First-principles data

Cu2InBSe4 [I-42m] was studied in hybrid HSE06, quasi-harmonic to first order, at constant pressure, with the electrons' part, if any, where its isobaric molar heat capacity at 300 K using the HSE06 hybrid functional equals 182.4 J/(mol K).
Within hybrid HSE06, quasi-harmonic to first order, at constant pressure, with the electrons' part, if any, Pb3GeO8 [Immm] is found to have an isobaric molar heat capacity at 300 K using the HSE06 hybrid functional of 236 J/(mol K).